{"formula": "orthorhombic B6NP5", "sg": "Pmm2, No. 25", "xc": "r2SCAN meta-GGA", "volume of the unit cell [Å³]": 127.8, "number of atoms in the cell": 12}
{"formula": "monoclinic Mg2Zn2S3Se", "sg": "Pm, No. 6", "xc": "PBEsol+D3(BJ)", "volume of the unit cell (8 atoms) [Å³]": 168.5}